Computed values

| Formula | Space group | Theory | Remark | Result |
|---|---|---|---|---|
| tetragonal Zr<sub>4</sub>In<sub>2</sub>N | No. 141 | DFT (r2SCAN) | - | net magnetic moment 0.00 μB/formula unit |
| BeRh2O4 | Pnma | hybrid DFT (HSE06) | - | total spin moment per formula unit 0.00 μB |
| tetragonal NiAg | No. 123 | PW91 | - | net moment per formula unit 0.32 μB |
| tetragonal WPt<sub>6</sub>In | No. 123 | DFT (r2SCAN) | - | magnetic moment 0.67 μB/formula unit |
| orthorhombic potassium trichlorostannate | No. 36 | DFT (r2SCAN) | - | total magnetic moment 0.00 μB per formula unit |
| rhombohedral scandium chromite | No. 161 | DFT (r2SCAN) | - | total spin moment 0.00 μB per formula unit |
| hexagonal ScPtGe | No. 187 | DFT (r2SCAN) | - | magnetic moment per formula unit 0.00 μB |
| MoMnSe4 | C2/m | r2SCAN+rVV10 | another spin order may be lower | magnetic moment 3.88 μB/formula unit |
| orthorhombic Ti<sub>2</sub>Cu<sub>3</sub>Ga | No. 65 | BEEF-vdW | another spin order may be lower | total spin moment per formula unit 2.18 μB |
| monoclinic MgCdSi<sub>2</sub>P<sub>4</sub> | No. 7 | r2SCAN+rVV10 | - | magnetic moment per formula unit 0.00 μB |
| trigonal PtTe<sub>5</sub> | No. 164 | r2SCAN+rVV10 | - | magnetic moment 0.00 μB/formula unit |
| tetragonal FeCuAl | No. 129 | DFT (r2SCAN) | - | net moment per formula unit 2.30 μB |
| FeCo4Ni3 | R3m | DFT-PBEsol | another spin order may be lower | net magnetisation 10.75 μB per formula unit |
| trigonal BeGe<sub>4</sub>Te<sub>5</sub> | No. 156 | r2SCAN+rVV10 | - | net magnetic moment 0.00 μB/formula unit |
| cubic LaMn<sub>7</sub>Pt<sub>24</sub> | No. 221 | DFT (r2SCAN) | - | net magnetic moment 32.68 μB/formula unit |
| rhombohedral Hg<sub>3</sub>BO<sub>3</sub> | No. 148 | DFT (r2SCAN) | - | total magnetic moment 0.00 μB per formula unit |
| tetragonal Sc<sub>4</sub>ZrCo<sub>5</sub> | No. 123 | DFT (r2SCAN) | - | net magnetic moment 1.81 μB/formula unit |
| tetragonal KNa<sub>2</sub>Ni<sub>2</sub>F<sub>7</sub> | No. 139 | PBE+U | - | total spin moment per formula unit 0.00 μB |
| cubic zinc indium sulfide | No. 227 | r2SCAN+rVV10 | - | magnetic moment 0.00 μB per formula unit |
| rhombohedral Mg<sub>2</sub>Hf<sub>2</sub>(CN<sub>2</sub>)<sub>3</sub>N<sub>2</sub> | No. 166 | DFT (r2SCAN) | - | net magnetic moment 0.00 μB per formula unit |
| cubic BaCu<sub>7</sub>Tl<sub>3</sub>P<sub>16</sub> | No. 218 | DFT (r2SCAN) | - | total magnetic moment 0.00 μB per formula unit |
| BiGaGe6O16 | P-1 | DFT (r2SCAN) | - | total spin moment 0.00 μB per formula unit |
| tetragonal Ag<sub>2</sub>BeGeS<sub>4</sub> | No. 121 | r2SCAN+rVV10 | - | net magnetic moment 0.00 μB/formula unit |
| orthorhombic Na<sub>2</sub>SeS<sub>4</sub> | No. 62 | DFT (r2SCAN) | - | net magnetic moment 0.00 μB per formula unit |
| cubic Mn<sub>4</sub>Hg<sub>3</sub>Pd | No. 229 | DFT (r2SCAN) | - | total spin moment per formula unit 0.00 μB |
| cubic Ti<sub>3</sub>CoAl<sub>2</sub>C | No. 227 | DFT-PBE | - | magnetic moment 0.00 μB per formula unit |
| RuNbO4 | F222 | DFT-PBE | - | total spin moment per formula unit 0.35 μB |
| trigonal CdGa<sub>3</sub>(CN<sub>2</sub>)N<sub>3</sub> | No. 156 | hybrid DFT (HSE06) | - | total spin moment per formula unit 0.00 μB |
| YNi2Al3 | P6/mmm | DFT (r2SCAN) | - | net magnetic moment 0.00 μB per formula unit |
| CaCu5-type SrCu<sub>5</sub> | - | optB86b-vdW | - | total spin moment 0.00 μB per formula unit |
| hexagonal LuZn<sub>4</sub>FeO<sub>7</sub> | No. 194 | DFT (r2SCAN) | another spin order may be lower | total magnetic moment per formula unit 4.99 μB |
| tetragonal NbCoNiAl | No. 131 | DFT (r2SCAN) | doubtful; another spin order may be lower | net magnetisation 1.43 μB per formula unit |